Calculated properties

We ran r2SCAN+rVV10 on KPbTbCl6 (space group P-31c, #163) (remark: 4f levels left out) and found that its E above hull is 51 meV/atom, its ρ_calc is 3.59 g/cm³ and its formation energy per atom including spin-orbit coupling is -2.157 eV per atom.
We ran DFT (r2SCAN) on Na2ZrSe2S (space group C2/m) and found that its E above hull is 4 meV/atom, its cohesive energy E_c is 4.24 eV per atom and its ρ_calc is 3.95 g/cm³.
We ran DFT (r2SCAN) on Ba2NpO4 (space group I4/mmm) and found that its E above hull is 15 meV/atom, its cohesive energy E_c is 6.05 eV per atom, its ρ_calc is 7.21 g/cm³ and its formation energy per atom including spin-orbit coupling is -3.227 eV per atom.
We ran DFT (r2SCAN) on CaAsF5 (space group P21/c, #14) and found that its E above hull is 95 meV/atom, its cohesive energy E_c is 4.36 eV per atom and its ρ_calc is 3.48 g/cm³.
When PbCe2Si2S8 (space group Cc, #9) is calculated with DFT (r2SCAN), the E above hull is 0.0 meV/atom, the cohesive energy E_c is 4.81 eV per atom, the ρ_calc is 4.17 g/cm³ and the formation energy per atom including spin-orbit coupling is -1.427 eV per atom. As measured, PbCe2Si2S8 (R-3c) has a density of 4.243 g/cm³ (from X-ray cell).
When SrTi2O5 (space group C2) is calculated with DFT (r2SCAN), the E above hull is 11 meV/atom, the cohesive energy E_c is 6.57 eV per atom and the ρ_calc is 4.47 g/cm³.
We ran r2SCAN+rVV10 on CsLiThTe3 (space group Cmcm, #63) and found that its E above hull is 0.0 meV/atom, its cohesive energy E_c is 4.15 eV per atom, its ρ_calc is 5.61 g/cm³ and its formation energy per atom including spin-orbit coupling is -1.437 eV per atom.
We ran r2SCAN+rVV10 on InSnICl2 (space group P1, #1) and found that its E above hull is 81 meV/atom, its cohesive energy E_c is 2.91 eV per atom, its ρ_calc is 4.27 g/cm³ and its formation energy per atom including spin-orbit coupling is -0.864 eV per atom.
We ran r2SCAN+U+rVV10 on Cs2RbCoCl6 (space group Fm-3m, #225) and found that its E above hull is 67 meV/atom and its ρ_calc is 3.49 g/cm³.
When PtH2Cl6 (space group C2/c, #15) is calculated with r2SCAN+rVV10, the E above hull is 14 meV/atom, the cohesive energy E_c is 2.70 eV per atom, the ρ_calc is 3.49 g/cm³ and the formation energy per atom including spin-orbit coupling is -0.630 eV per atom.
When Ra2ScWO6 (space group R-3m, #166) is calculated with r2SCAN+U, the E above hull is 0.0 meV/atom and the ρ_calc is 9.02 g/cm³.
We ran r2SCAN+rVV10 on iodyl disulfate (space group P21/c, #14) and found that its E above hull is 0.0 meV/atom, its cohesive energy E_c is 3.50 eV per atom, its ρ_calc is 4.02 g/cm³ and its formation energy per atom including spin-orbit coupling is -0.800 eV per atom.